First-principles data

crystal; theory; valence offset (film less substrate) [eV]; conduction offset (film less substrate) [eV]
F-43m GaP(110) on P42/mnm SnO2(100), fit 2; r²SCAN+rVV10 with HSE06 band edges; 2.60; 1.96